Formula	Symmetry	Method	Remark	Result
TlIF	C2/m	rev-vdW-DF2	-	cell volume V 381.0 Å³; number of atoms in the cell 12; volume per atom 31.75 Å³
glaserite-type K3NaSe2O8	P-3m1	MACE-MPA-0 (machine-learned potential)	-	cell volume V 236.8 Å³; number of formula units Z 1
ordered Mg0.25Cd0.25Hg0.5Se	Fmm2	PBEsol	-	cell volume V (32 atoms) 898.0 Å³
NbV2	Fd-3m	r2SCAN	-	cell volume V (24 atoms) 361.9 Å³; volume per atom 15.08 Å³
ReC2	P63/mmc	PBE	-	cell volume V 58.06 Å³; number of atoms in the cell 6
Ga4PN3	P-43m	GFN1-xTB (tight binding)	-	cell volume V (Z = 1) 121.8 Å³; volume per atom 15.23 Å³
ordered YCuGe0.5Sn0.5	P-6m2	r2SCAN	-	cell volume V (6 atoms) 123.4 Å³; volume per atom 20.56 Å³
Ca2Mn3Sb2O12	R3	r2SCAN	-	cell volume V (hexagonal axes) 684.0 Å³; number of atoms in the cell 57
Ni5Ga2C	Cmmm	r2SCAN	-	cell volume V 1044 Å³; number of atoms in the cell 96; volume per atom 10.88 Å³
GeSe	Cmcm	r2SCAN+D4	-	cell volume V 212.4 Å³; number of formula units Z 4
RaMgSbH	P3m1	PBEsol	-	cell volume V (Z = 1) 104.3 Å³; volume per atom 26.06 Å³
Ca4Hf3TiO11	Pm	PBEsol	-	cell volume V (Z = 1) 249.0 Å³
Sr2GeReO6	P-3m1	SevenNet-l3i5 (machine-learned potential)	not the ground state	cell volume V 137.5 Å³; number of atoms in the cell 10
RaCoO3	C2/m	r2SCAN	-	cell volume V 798.6 Å³; number of formula units Z 12; volume per atom 13.31 Å³
V3W5	Im-3m	OFR2	-	cell volume V 235.0 Å³; number of formula units Z 2; volume per atom 14.69 Å³
L12 MnPd3	-	r2SCAN	-	cell volume V (4 atoms) 59.40 Å³